DFT results

PET-MAD-S 1.6 (machine-learned potential) gives PbSi2CGe2 in No. 156 a volume of the conventional unit cell of 123.1 Å³ and a number of formula units Z of 1.
r2SCAN gives LaRhZn in No. 189 a unit cell volume (9 atoms) of 186.0 Å³.
r2SCAN predicts that α-OsP4 has a cell volume V of 155.2 Å³ and a number of atoms in the cell of 10.
r2SCAN predicts that Zr4NbAgIn2 in No. 140 has a volume of the conventional unit cell (Z = 4) of 686.7 Å³.
PBEsol predicts that MoPt3 in No. 166 has a volume of the unit cell (hexagonal axes, Z = 3) of 180.2 Å³.
r2SCAN+SOC gives RbVN2 in Fd-3m a unit cell volume (32 atoms) of 562.3 Å³.
PBEsol predicts that Sc2Nb2SnGe in No. 74 has a volume of the conventional unit cell of 474.0 Å³, a number of formula units Z of 4 and a volume per atom of 19.75 Å³.
r2SCAN gives CeIr2 in No. 227 a conventional cell volume of 436.3 Å³, a number of atoms in the cell of 24 and a volume per atom of 18.18 Å³.
r2SCAN gives CdZn2S3 in No. 9 a volume of the conventional unit cell (Z = 4) of 511.9 Å³.
r2SCAN+U gives Ni2InAlO5 in No. 12 a cell volume V of 1496 Å³, a number of formula units Z of 16 and a volume per atom of 10.39 Å³.
r2SCAN predicts that TlAuS in Pmma has a unit cell volume of 161.9 Å³ and a number of atoms in the cell of 6.
r2SCAN predicts that UAs in No. 166 has a conventional cell volume (hexagonal axes) of 154.1 Å³ and a number of formula units Z of 3.
r2SCAN+rVV10 gives InGe2As in No. 122 a volume of the conventional unit cell (Z = 4) of 411.5 Å³.
PET-OMat-S (machine-learned potential) gives Ru4PdSi5 in No. 123 a cell volume (Z = 1) of 129.8 Å³.
r2SCAN predicts that LiNbO3-type LiUO3 has a unit cell volume (hexagonal axes, 30 atoms) of 382.8 Å³.
MACE-MPA-0 (machine-learned potential) predicts that NbCo2Al in No. 123 has a volume of the unit cell (4 atoms) of 52.13 Å³.
PBEsol predicts that TaFeGe in Pnma has a unit cell volume (12 atoms) of 164.9 Å³ and a volume per atom of 13.74 Å³.
r2SCAN gives AcMg2VN4 in No. 31 a unit cell volume (Z = 2) of 231.0 Å³.
rMS-RPBEl gives KBaSeI in No. 123 a volume of the conventional unit cell of 168.9 Å³ and a number of formula units Z of 1.
PBE+D3(BJ) gives TaSbBr in P3m1 a volume of the conventional unit cell of 68.56 Å³ and a number of formula units Z of 1.
PBEsol predicts that Ni3Se4 in Fd-3m has a unit cell volume (Z = 8) of 950.9 Å³.
MACE-MPA-0+D3(BJ) (machine-learned potential) gives Sb2SSeTe in No. 11 a cell volume V (10 atoms) of 277.0 Å³ and a volume per atom of 27.70 Å³.
r2SCAN predicts that Sc3Se2S in Cmcm has a unit cell volume of 474.3 Å³ and a number of formula units Z of 4.
PET-OMAD-S (machine-learned potential) gives face-centered cubic Rh a unit cell volume of 53.91 Å³ and a number of atoms in the cell of 4.
PBEsol gives RbZn2AsSe in No. 119 a volume of the conventional unit cell of 275.9 Å³ and a number of atoms in the cell of 10.
r2SCAN predicts that Eu2Pb in No. 62 has a volume of the conventional unit cell of 409.6 Å³, a number of atoms in the cell of 12 and a volume per atom of 34.13 Å³.
PBEsol gives L21 Cu2CoSn a unit cell volume (16 atoms) of 212.3 Å³.
r2SCAN predicts that MoCrB in No. 51 has a conventional cell volume (Z = 6) of 192.6 Å³.
r2SCAN predicts that Al2(HPO3)3 in No. 176 has a volume of the conventional unit cell (Z = 2) of 381.8 Å³.
PET-OMat-S (machine-learned potential) predicts that HfZrTi2N2 in No. 65 has a cell volume V of 339.0 Å³ and a number of atoms in the cell of 24.
r2SCAN predicts that TaNb2Al9 in No. 71 has a unit cell volume (24 atoms) of 376.3 Å³.
r2SCAN predicts that LaAg(CO3)2 in No. 15 has a unit-cell volume of 549.2 Å³ and a number of formula units Z of 4.